compound & space group & system & method & remark & result \\
\hline
Zr2RhIr3Si4 & P-4m2 & - & r2SCAN & - & field gradient Vzz (Zr) 4.75 ×10²¹ V/m²; field gradient's asymmetry (Zr) 0.09; quadrupole coupling size (Zr) 20.2 MHz; highest NQR line (Zr) 6.05 MHz; field gradient's asymmetry (Rh) 0.00 \\
Mg2O(CN2) & P-3m1 & - & r2SCAN+rVV10 & - & net magnetic moment 0.00 μB/atom \\
Ta6CrAlC4 & P-6m2 & neutral Al-on-Ta antisite (site 1 of 3), 48-atom cell & mBEEF & - & density of states within about 0.4 eV of the Fermi level 0.324 states/eV per atom \\
NbVO5 & Ama2 & ε_biax = +2.4% in the (001) plane & r2SCAN & - & volume 20.3 Å³/atom \\
V5Mo3 & Cmmm & - & r2SCAN & - & volume 14.1 Å³/atom \\
Rb2CuTaTe4 & Fddd & - & r2SCAN+rVV10 & - & electrons per atom (filled shells, Rb 4p) 6.0; band centre from the valence band top (filled shells, Rb 4p) -11.67 eV; electrons per atom (filled shells, Cu 3d) 9.8; band centre from the valence band top (filled shells, Cu 3d) -2.54 eV; electrons per atom (filled shells, Ta 5d) 3.9; band centre from the valence band top (filled shells, Ta 5d) -2.63 eV \\
Cu6ZnIn & Pmm2 & - & r2SCAN & - & quadrupole coupling size (In) 21.9 MHz; highest NQR line (In) 3.39 MHz \\
CdI2-type nickel dioxide & - & +3% shear deformation between [11-20] and [0001] & LDA+U & doubtful: it relaxed to a cell whose proportions differ from the given one's by over 8% & energy relative to the unstrained cell 0.503 meV/atom; shear stress 0.618 GPa \\
CaNiSn & Pnma & - & r2SCAN & - & volume 20.8 Å³/atom \\
In2S3 & I41/amd & neutral In vacancy, site 8e at 0 0.25 0.2, In-rich & r2SCAN & - & formation energy 4.17 eV \\
B1 LaBi(100)/trigonal La2O3(0001) & - & - & r2SCAN+rVV10 with HSE06 band edges & this method failed a lab check: a barrier's change between two metals on one substrate & electron barrier 2.08 eV; hole barrier 3.19 eV \\
FeZn3 & P63/mmc & - & r2SCAN & - & mean Bader basin volume (Fe) 12.8 Å³; mean Bader basin volume (Zn) 13.2 Å³ \\